First-principles data

1. AgBa₂TeO₆ [I4/m]: r²SCAN and HSE06 maximum polar LO phonon wavenumber 683 cm^-1
2. Fr2KYbI6 [Fm-3m]: r²SCAN+rVV10 ΔE_hull 35 meV/atom, density 4.86 g/cm^3, ΔHf (incl. SOC) -1.588 eV atom⁻¹
3. Ir₂Mg₄LaCa [Amm2]: r²SCAN wavelength of the reflectance dip 560 nm, reflectivity at the dip 49 %
4. Se2S [P21]: r²SCAN+rVV10 lattice vibrational free energy at 50 K 29 meV/atom, lattice vibrational free energy at 100 K 23 meV/atom, lattice vibrational free energy at 298 K -35 meV/atom, lattice vibrational free energy at 600 K -183 meV/atom, lattice vibrational free energy at 1000 K -439 meV/atom